DFT results

Calculations on LaNaSeS (space group R3m) with r2SCAN+rVV10 yield a normalized first moment of the occupied S 3p projected density of states about the VBM of -1.39 eV.